Simulation summary

* β1-Cu3Al [Fm-3m]: PBEsol a-axis lattice constant 5.768 Å, theoretical density 7.533 g/cc, mean NN distance 2.498 Å, minimum distance from Cu to its nearest neighbors 2.498 Å, largest Cu–ligand distance in the first coordination shell 2.498 Å [observed: a = 5.832 Å (Fe3Al type (D0_3))]
* Na1 Nb1 S2 [P6₃/mmc], -0.5% uniaxial strain along [0001]: PBEsol a-axis lattice constant 3.378 Å, c 14.11 Å, theoretical density 4.288 g/cc, mean NN distance 2.560 Å, minimum distance from S to its nearest neighbors 2.485 Å, largest S–ligand distance in the first coordination shell 2.485 Å [observed: unstrained Na1 Nb1 S2 (P63/mmc): a = 3.336, c = 14.52 Å]